formula, symmetry, functional, result
Zn7Be24GeTe32, #111, r2SCANh, unit cell volume 1548 Å³; number of atoms in the cell 64; volume per atom 24.18 Å³
Pd3In, #221, SCAN, cell volume 63.31 Å³; number of formula units Z 1; volume per atom 15.83 Å³